Simulation summary

hybrid DFT (HSE06) gives a tellurium–cadmium divacancy in cadmium telluride (CdTe) (remark: shallow levels aren't counted) a highest stable charge state of 2 e and a min. stable charge state of 0 e.
DFT (r2SCAN) predicts that ScNb3O8 (space group P-4m2) has a minimum plasma energy over polarizations of 0.14 eV, a ratio of the second-largest to the largest principal plasma energy of 1, a flat-surface solar absorptance of 59 %, a T_vis (daylight, 10 nm thick film) of 71 %, a −ε1/ε2 at 633 nm of 0.00 and a reflectivity R(λ = 633 nm) of 14 %.
hybrid DFT (HSE06) gives PbSrAsBr (space group R3m) a calculated bandgap energy of 1.74 eV.
r2SCAN+U+rVV10 gives (VO)2(SeO3)2·5H2O (space group C2/c, monoclinic) an enthalpy of formation of -1.34 eV per atom.
r2SCAN with HSE06 band edges predicts that Co incorporated on the Sc sublattice in ScAl3C3 (space group P63/mmc, hexagonal) (growth conditions most conducive to defect formation) (remark: further charges may be stable) has a formation energy for EF in the middle of the band gap of 2.91 eV.
r2SCAN+rVV10 predicts that Fd-3m LaRh2(111)/P63/mmc CuS(0001) has an ideal work of separation (W_sep) of 2.85 J/m^2, a minimum interfacial distance of 2.23 Å and a work function of the film minus that of the substrate of -0.79 eV.
r2SCAN+U gives CaMgNiF6 (space group P-31c, trigonal) (600 K) a frequency at which the normalised accumulated lattice thermal conductivity for 100 nm crystallites reaches 50% of 86 cm-1 and a frequency at which the normalised accumulated lattice thermal conductivity for 100 nm crystallites reaches 90% of 241 cm-1.
DFT (r2SCAN) predicts that Ru4Rh7Pt (space group P-1) has a Ru 4d partial density of states at the Fermi level per eV per Ru atom of 1.23, a Rh 4d partial density of states at the Fermi level per eV per Rh atom of 1.04 and a Pt 5d partial density of states at the Fermi level per eV per Pt atom of 0.66.
DFT-PBEsol predicts that a neutral Ti-on-Hf antisite in Hf3Ti4TaN8 (space group R-3m) (32-atom cell, from the pure elements) has a defect formation energy of -0.15 eV.
DFT (r2SCAN) gives Y2Si3O3N4 melilite a G-modulus of 102 GPa, an E of 255 GPa, a Poisson's ratio (μ) of 0.25, a ρ of 4.30 g cm⁻³, a modulus of hydrostatic compression of 170 GPa and a universal anisotropy index A^U of 0.14.
DFT (r2SCAN) gives Ba2PdHg3Ga4 (space group P-4m2, tetragonal) an electronic DOS in a window of about ±0.2 eV centered on the Fermi energy of 0.431 states/eV per atom.
DFT (r2SCAN) predicts that Ti2Nb5 (space group I4/mmm, tetragonal) has a Curie–Weiss temperature of 142 K.
DFT (r2SCAN) gives Ca8IrPd2 (space group C2/m, monoclinic) an electron occupation of the 5d subshell per iridium atom of 8.9, a normalized first moment of the occupied Ir 5d projected density of states about EF of -1.93 eV, an electron occupation of the 4d subshell per palladium atom of 9.7 and a normalized first moment of the occupied Pd 4d projected density of states about EF of -2.90 eV.
r2SCAN with HSE06 band edges predicts that Li incorporated on the Mg sublattice in MgTeO4 (space group P2/c, monoclinic) (chemical potentials set by the host's decomposition products) (remark: further charges may be stable) has a formation energy for EF in the middle of the band gap of 1.59 eV.
r2SCAN shifted to the HSE06 gap gives Mg3CrH8 (space group P212121, orthorhombic) a RI (long-wavelength limit) of 2.19, a high-frequency relative permittivity of 4.79, a refractive index at 589 nm of 2.28, a long-wavelength birefringence of 0.045, a birefringence at a wavelength of 589 nm of 0.057 and an Abbe number of 16.
DFT-PBEsol gives Nb5C4N (space group R-3m, rhombohedral) a stiffness matrix element C33 of 533.5 GPa, a stiffness matrix element C44 of 233.0 GPa, a VRH Poisson's ratio of 0.236, a polycrystalline P-wave velocity of 8.606 km s⁻¹, a transverse wave speed cT in a polycrystalline solid of 5.059 km s⁻¹ and a θD from the mean sound velocity of 752.3 K.
DFT (r2SCAN) gives NbCoRu2 (space group P4/mmm, tetragonal) a first-neighbor distance r(Co–Ru) of 2.68 Å and a first-neighbor distance r(Nb–Ru) of 2.68 Å.
DFT (r2SCAN) predicts that cesium octafluororhenate(VII) (CsReF8) (space group P4/nmm, tetragonal) has a principal component of the electric field gradient at the cesium site of 7.05 ×10²¹ V/m², an asymmetry parameter η of the Cs EFG tensor of 0.00, an absolute value of the nuclear quadrupole coupling constant of cesium of 0.584 MHz, a highest-frequency Cs NQR line of 0.125 MHz, a principal component of the electric field gradient at the rhenium site of 23.9 ×10²¹ V/m² and an asymmetry parameter η of the Re EFG tensor of 0.00.
r2SCAN+rVV10 gives P63/mmc Mg(0001)/Pm-3m YPt3(111) an ideal work of separation (W_sep) of 2.87 J/m^2, a minimum interfacial distance of 2.54 Å and a work function of the film minus that of the substrate of -0.500 eV.
DFT (r2SCAN) gives calcium indium sulfide (CaIn2S4) (space group Imma, orthorhombic) an energy above the ground-state hull of 45 meV/atom, a cohesive energy Ec of 3.88 eV per atom and a ρ of 3.90 g cm⁻³. In the lab, CaIn2S4 (spinel, Fd-3m) shows a density of 4.1 g/cm³.
DFT (r2SCAN) predicts that Sc2RuPdC (space group P4/mmm, tetragonal) has an imaginary part of the interband dielectric function at 0.5 eV of 55, an imaginary part of the interband dielectric function at 0.75 eV of 28, an imaginary part of the interband dielectric function at 1 eV of 17, an imaginary part of the interband dielectric function at 1.25 eV of 21, an imaginary part of the interband dielectric function at 1.5 eV of 15 and an imaginary part of the interband dielectric function at 2 eV of 9.4.
PET-MAD-S 1.6 (machine-learned potential) predicts that Sc8In2AlGa (space group Imm2) has a mean atomic volume of 22.0 Å³ per atom.
r2SCAN+U gives SrCaVF6 (space group P-31c, trigonal) a specific isochoric heat capacity cv at T = 298 K of 0.671 J/(g K).
r2SCAN+rVV10 predicts that Cr2Se2IBr (space group Pm, monoclinic) has a ρ of 5.27 g cm⁻³, an energy relative to competing phases of 24 meV/atom and a cohesive energy Ec of 3.47 eV per atom.
G0W0 from r2SCAN predicts that zinc-blende GaAs (space group F-43m) has a calculated Eg (G0W0) of 1.28 eV. Measurements on it find a band gap of 1.4 eV (zincblende).
hybrid DFT (HSE06) predicts that MgPb4SSe4 (space group R3m, rhombohedral) has a calculated bandgap energy of 1.27 eV.
DFT (r2SCAN) predicts that YCo3Si (space group P4/nmm, tetragonal) (remark: the magnetic order is undecided) has a largest local moment of 2.16 Bohr magnetons, a volume magnetization μ0M of 0.70 T, a magnitude of the spin polarisation P at the Fermi energy of 32 % and an energy advantage of parallel spin alignment over the best alternative arrangement of 0.0 meV per magnetic atom.
DFT-PBEsol gives a neutral Mo vacancy in NbW5Mo2 (space group C2/m, monoclinic) (24 atoms per supercell) an electronic DOS in a window of about ±0.4 eV centered on the Fermi energy of 0.581 states/eV per atom.
PET-OMat-S (machine-learned potential) predicts that Hf8Co3Cu (space group C222, orthorhombic) has a lowest q = 0 optical phonon frequency ν_opt (minus sign if imaginary) of 44.04 cm-1.
r2SCAN+rVV10 gives Bi3O2S3 (space group I4/mmm, tetragonal) (remark: has imaginary modes; without LO-TO splitting) a highest Γ-point phonon frequency of 528 cm-1.
DFT (r2SCAN) gives MnAl2Ge (space group Cmcm) a G-modulus of 73 GPa and an E of 177 GPa.
mBEEF gives LuSeF (space group P4/nmm, tetragonal) an enthalpy of formation of -2.88 eV per atom.